Simulation summary

HSE06 hybrid DFT predicts that β-K2SO4-type Tl2SeO4 has a unit cell volume of 567.8 Å³, a number of formula units Z of 4 and a volume per atom of 20.28 Å³.
r2SCAN meta-GGA predicts that YbIn2Sb2 (space group P-3m1, #164) has a unit cell volume (5 atoms) of 154.5 Å³.
MACE-MPA-0 (machine-learned potential) gives Sc6InGa2S3 (space group C2/m, #12) a conventional cell volume of 478.1 Å³ and a number of atoms in the cell of 24.
HSE06 hybrid DFT predicts that YMnRuP2 (space group I-4m2, #119) has a unit cell volume (Z = 2) of 147.2 Å³.
DFT (PBEsol) gives ScNbO4 (space group C2/m, #12) a volume of the unit cell of 325.7 Å³ and a number of atoms in the cell of 24.
DFT (PBEsol) predicts that Ca2Zn2AsPH2 (space group Cm, #8) has a cell volume V of 536.0 Å³, a number of atoms in the cell of 32 and a volume per atom of 16.75 Å³.
r2SCAN meta-GGA predicts that Gd2(CN2)NI (space group Cmmm, #65) has a unit cell volume of 490.3 Å³ and a number of atoms in the cell of 28.
r2SCAN meta-GGA predicts that YRu3Si2 (space group P6/mmm, #191) has a unit-cell volume (Z = 1) of 95.76 Å³ and a volume per atom of 15.96 Å³.
RPBE gives TaNbC2 (space group Imm2, #44) a unit-cell volume (8 atoms) of 94.40 Å³.
DFT (PBEsol) gives InAl3N3As (space group Pm) a unit-cell volume (8 atoms) of 112.4 Å³.
HSE06 hybrid DFT gives YRhPdIn (space group F-43m, #216) a volume of the unit cell of 298.0 Å³ and a number of formula units Z of 4.
MACE-MPA-0 (machine-learned potential) gives GaNbC2 (space group P63mc) (remark: doubtful: it relaxed to a cell whose proportions differ from the given one's by over 8%) a unit-cell volume of 103.2 Å³, a number of formula units Z of 2 and a volume per atom of 12.90 Å³.
r2SCAN meta-GGA gives Ti2GaC (space group R-3m) a unit-cell volume (hexagonal axes, Z = 3) of 163.1 Å³ and a volume per atom of 13.59 Å³.
r2SCAN meta-GGA gives fcc Ga a cell volume V (4 atoms) of 71.32 Å³.
HSEsol gives Hg27S26Br (space group F-43m, #216) a unit-cell volume of 5489 Å³ and a number of formula units Z of 4.
DFT (PBEsol) gives Hg8Ag (space group I4/mmm, #139) a unit cell volume (18 atoms) of 399.5 Å³ and a volume per atom of 22.19 Å³.
DFT (PBE) predicts that SrSn4 (space group Cmcm) has a cell volume V (20 atoms) of 601.8 Å³.
PET-MAD-S 1.6+D3(BJ) (machine-learned potential) gives In3GaSe4 (space group P3m1, #156) a unit cell volume (8 atoms) of 225.0 Å³.
HSE06 hybrid DFT predicts that Ga5As4Sb (space group Cm, #8) has a volume of the unit cell of 481.2 Å³, a number of atoms in the cell of 20 and a volume per atom of 24.06 Å³.
HSE06 hybrid DFT predicts that SnGeAs2 (space group I-42d, #122) has a unit-cell volume of 403.8 Å³ and a number of formula units Z of 4.
HSE06 hybrid DFT predicts that TlCl (space group Fm-3m) has a cell volume (Z = 4) of 276.2 Å³.
r2SCAN meta-GGA predicts that Mg4La4BiP3O2 (space group Amm2, #38) has a volume of the unit cell of 579.6 Å³, a number of atoms in the cell of 28 and a volume per atom of 20.70 Å³.
vdW-DF predicts that TaTi3C2N2 (space group I4/mmm, #139) has a volume of the unit cell of 168.3 Å³, a number of atoms in the cell of 16 and a volume per atom of 10.52 Å³.
r2SCAN meta-GGA predicts that ScTaMnFeSi2 (space group Pmc21) has a cell volume of 175.9 Å³, a number of atoms in the cell of 12 and a volume per atom of 14.66 Å³.